First-principles data

Hf$_4$CuZnGa$_2$ (R-3m, rhombohedral) / MS-PBEl / mean density of states in a window of roughly ±0.4 eV centred on E$_F$ 0.612 states/eV per atom
delafossite TlYbSe$_2$ / r²SCAN+rVV10 / elastic constant C$_{11}$ 79.7 GPa / elastic constant C$_{12}$ 22.5 GPa / elastic constant C$_{13}$ 31.0 GPa / elastic constant C$_{33}$ 70.7 GPa / elastic constant C$_{44}$ 27.1 GPa / elastic constant C$_{14}$ 11.3 GPa
Cs$_3$Au$_2$F (Cmcm, orthorhombic) / r²SCAN / average electron effective mass 0.71 m0
CdSn$_2$O$_2$Cl$_2$ (C2/m, monoclinic) / LDA / calculated band-gap energy 1.6 eV